crystal & symmetry & theory & result \\
\hline
NbPd2Pt4 & C2/m & r2SCAN meta-GGA & electric field gradient (EFG) Vzz at niobium nuclei 2.98 ×10²¹ V/m²; η of the EFG at Nb 0.68; Nb NQCC (absolute value) 23.0 MHz; highest nuclear quadrupole resonance frequency of niobium 3.69 MHz; electric field gradient (EFG) Vzz at palladium nuclei -3.93 ×10²¹ V/m²; η of the EFG at Pd 0.93 \\
BaCl2·2H2O & P2_1/c & r2SCAN meta-GGA & electric field gradient (EFG) Vzz at barium nuclei -5.52 ×10²¹ V/m²; η of the EFG at Ba 1; Ba NQCC (absolute value) 31.5 MHz; highest nuclear quadrupole resonance frequency of barium 18.2 MHz \\
Zr2Co2Ni & C2/c & r2SCAN meta-GGA & electric field gradient (EFG) Vzz at zirconium nuclei 3.51 ×10²¹ V/m²; η of the EFG at Zr 0.57; Zr NQCC (absolute value) 15.0 MHz; highest nuclear quadrupole resonance frequency of zirconium 4.25 MHz; electric field gradient (EFG) Vzz at cobalt nuclei -1.78 ×10²¹ V/m²; η of the EFG at Co 0.48 \\
BaSr2Ga & I4/mmm & r2SCAN meta-GGA & electric field gradient (EFG) Vzz at barium nuclei 3.32 ×10²¹ V/m²; η of the EFG at Ba 0.00; Ba NQCC (absolute value) 19.0 MHz; highest nuclear quadrupole resonance frequency of barium 9.48 MHz; electric field gradient (EFG) Vzz at gallium nuclei -1.80 ×10²¹ V/m²; η of the EFG at Ga 0.00 \\
LaCoRu & Imma & r2SCAN meta-GGA & electric field gradient (EFG) Vzz at lanthanum nuclei -7.38 ×10²¹ V/m²; η of the EFG at La 0.78; La NQCC (absolute value) 36.8 MHz; highest nuclear quadrupole resonance frequency of lanthanum 7.36 MHz; electric field gradient (EFG) Vzz at cobalt nuclei -3.70 ×10²¹ V/m²; η of the EFG at Co 0.07 \\
CsAgZnCl5 & C2/c & r2SCAN+rVV10 & electric field gradient (EFG) Vzz at cesium nuclei 4.55 ×10²¹ V/m²; η of the EFG at Cs 0.13; Cs NQCC (absolute value) 0.378 MHz; highest nuclear quadrupole resonance frequency of cesium 0.081 MHz; electric field gradient (EFG) Vzz at silver nuclei -5.53 ×10²¹ V/m²; η of the EFG at Ag 0.49 \\
HfTi5 & P-62m & r2SCAN meta-GGA & electric field gradient (EFG) Vzz at hafnium nuclei 12.4 ×10²¹ V/m²; η of the EFG at Hf 0.00; Hf NQCC (absolute value) 1007 MHz; highest nuclear quadrupole resonance frequency of hafnium 216 MHz \\
Y2VIr4Si3 & P-4m2 & r2SCAN meta-GGA & electric field gradient (EFG) Vzz at yttrium nuclei 4.04 ×10²¹ V/m²; η of the EFG at Y 0.42; electric field gradient (EFG) Vzz at vanadium nuclei -0.03 ×10²¹ V/m² \\
Cu2NbSe4 & P-42m & r2SCAN+rVV10 & electric field gradient (EFG) Vzz at copper nuclei 1.21 ×10²¹ V/m²; η of the EFG at Cu 0.05; Cu NQCC (absolute value) 6.45 MHz; highest nuclear quadrupole resonance frequency of copper 3.23 MHz; electric field gradient (EFG) Vzz at niobium nuclei 6.14 ×10²¹ V/m²; η of the EFG at Nb 0.00 \\
VP4 & C2/c & r2SCAN meta-GGA & electric field gradient (EFG) Vzz at vanadium nuclei 1.55 ×10²¹ V/m²; η of the EFG at V 0.80; V NQCC (absolute value) 1.95 MHz; highest nuclear quadrupole resonance frequency of vanadium 0.388 MHz \\
C13H15NOS2 & P2_1 & r2SCAN+rVV10 & electric field gradient (EFG) Vzz at oxygen nuclei -16.8 ×10²¹ V/m²; η of the EFG at O 0.13; O NQCC (absolute value) 10.4 MHz; highest nuclear quadrupole resonance frequency of oxygen 3.10 MHz; electric field gradient (EFG) Vzz at nitrogen nuclei -7.06 ×10²¹ V/m²; η of the EFG at N 0.15 \\
SrMgZn2Ga & I4mm & r2SCAN meta-GGA & electric field gradient (EFG) Vzz at strontium nuclei 1.39 ×10²¹ V/m²; η of the EFG at Sr 0.00; Sr NQCC (absolute value) 10.3 MHz; highest nuclear quadrupole resonance frequency of strontium 1.71 MHz; electric field gradient (EFG) Vzz at magnesium nuclei -0.31 ×10²¹ V/m²; η of the EFG at Mg 0.00 \\
TlCuScBr6 & C2 & r2SCAN+U+rVV10 & electric field gradient (EFG) Vzz at scandium nuclei -1.65 ×10²¹ V/m²; η of the EFG at Sc 0.58; Sc NQCC (absolute value) 8.77 MHz; highest nuclear quadrupole resonance frequency of scandium 1.81 MHz \\
RbTl2YI6 & R3 & r2SCAN+rVV10 & electric field gradient (EFG) Vzz at rubidium nuclei 1.78 ×10²¹ V/m²; η of the EFG at Rb 0.00; Rb NQCC (absolute value) 5.76 MHz; highest nuclear quadrupole resonance frequency of rubidium 2.88 MHz; electric field gradient (EFG) Vzz at yttrium nuclei -0.36 ×10²¹ V/m²; η of the EFG at Y 0.00 \\
La2ZnTi2O8 & P-4m2 & r2SCAN meta-GGA & electric field gradient (EFG) Vzz at lanthanum nuclei -12.5 ×10²¹ V/m²; η of the EFG at La 0.31; La NQCC (absolute value) 62.2 MHz; highest nuclear quadrupole resonance frequency of lanthanum 13.2 MHz; electric field gradient (EFG) Vzz at zinc nuclei 7.75 ×10²¹ V/m²; η of the EFG at Zn 0.00 \\
Ba2RhPd & P2_1/m & r2SCAN meta-GGA & electric field gradient (EFG) Vzz at rhodium nuclei -6.34 ×10²¹ V/m²; η of the EFG at Rh 0.11; electric field gradient (EFG) Vzz at palladium nuclei -8.25 ×10²¹ V/m²; η of the EFG at Pd 0.16; Pd NQCC (absolute value) 132 MHz; highest nuclear quadrupole resonance frequency of palladium 39.3 MHz \\